Calculated properties

Within r2SCAN, AlAu<sub>3</sub>Sr<sub>2</sub> (Fmmm) is found to have an Au–Al nearest-neighbor distance of 2.51 Å and a Sr–Au nearest-neighbor distance of 3.33 Å. AlMg<sub>11</sub>La (C2/m) was studied in r2SCAN, where its absorption cross section per unit volume of a small sphere in water from 400 to 700 nm equals 11 μm²/μm³ and its absorption cross section per unit volume of a small sphere in water from 700 to 1350 nm equals 2.4 μm²/μm³. Within HSE06, Cr<sub>2</sub>BaO<sub>4</sub> (Pmmn) is found to have a magnetic moment of 0.00 μ_B/atom. Fm-3m Xe(100) on Pnnm RuSb2(101) was studied in r2SCAN+rVV10 with HSE06 band edges, where its valence band discontinuity ΔE<sub>v</sub> (positive if higher in Xe) equals -3.38 eV and its conduction band discontinuity ΔE<sub>c</sub> (positive if higher in Xe) equals 3.06 eV.